Simulation summary

We ran r²SCAN with HSE06's opening on a-SiO$_2$/largely crystalline HfO$_2$ with a mixed BaO_x–BO_x layer (75% Ba, 25% B) (remark: a learned potential made the glass) and found that its computed band gap of the slab is 4.671 eV.